{"formula": "TbHoZn2As2O2", "sg": "P4mm", "xc": "r²SCAN", "energy difference between the first and second conduction bands [eV]": 0.06, "mh* [mₑ]": 0.40, "valence band DOS mass [mₑ]": 2.7, "VB effective density of states at room temperature [cm⁻³]": 1.1e+20}